Simulation summary

compound & space group & method & total spin moment per formula unit [μB] \\
\hline
LaCO & C2/m, No. 12 & r2SCANh & 0.00 \\